Computed values

SrY2F8 (C2/m)
functional: r2SCAN meta-GGA
elastic constant (C44): 18.0 GPa
elastic constant (C55): 40.3 GPa
elastic constant (C66): 6.7 GPa
elastic constant (C15): -0.8 GPa
elastic constant (C25): -7.0 GPa
elastic constant (C35): -15.8 GPa